DFT results

Calculations on the copper indium antimonide Cu₃InSb₂ [Cmcm] with GGA-PBEsol yield a conventional cell volume of 445.5 Å³ and a number of formula units Z of 4. With r²SCAN, we obtain for the cobalt nickel boride Co₁₅Ni₈B₆ [Fm-3m] a conventional cell volume (Z = 4) of 1116 Å³. Calculations on N-Nb2O5 [C2/m] with r²SCAN yield a conventional cell volume (112 atoms) of 1584 Å³. With rev-vdW-DF2, we obtain for SnSb₂Te₄ [R-3m] a conventional cell volume (hexagonal axes, Z = 3) of 684.6 Å³. With rev-vdW-DF2, we obtain for ordered SnS₀.₅Se₀.₅ [Pmn2₁] a conventional cell volume (8 atoms) of 207.5 Å³. Calculations on Cd₂Zn₂S₃Te [P3m1] with PBEsol+U yield a conventional cell volume of 188.3 Å³ and a number of atoms in the cell of 8. With r²SCAN, we obtain for KSbS2 [C2/c] a conventional cell volume (Z = 4) of 477.9 Å³. With GFN1-xTB (tight binding), we obtain for CuPt-ordered InGaP2 [R3m] a conventional cell volume (hexagonal axes) of 289.4 Å³ and a number of formula units Z of 3.